Task: estimate the DFT (r2SCAN) result for Rh17Ge22 (space group I-42d).
Answer: Bader partial charge averaged over Rh sites -0.50 e and Bader partial charge averaged over Ge sites 0.38 e

Task: estimate the DFT (r2SCAN) result for Ag2Zn3Ga2 intermetallic (space group C2/m, no. 12).
Answer: Bader partial charge averaged over Ag sites -0.30 e, Bader partial charge averaged over Zn sites 0.13 e and Bader partial charge averaged over Ga sites 0.10 e